Within r2SCAN meta-GGA, Rh3MgY2 (P-3m1, trigonal) is found to have a number of electrons in occupied 4d states per Y atom of 2.1, an EF-referenced center of mass of the occupied Y 4d partial DOS of -2.54 eV, a number of electrons in occupied 4d states per Rh atom of 8.5 and an EF-referenced center of mass of the occupied Rh 4d partial DOS of -2.21 eV.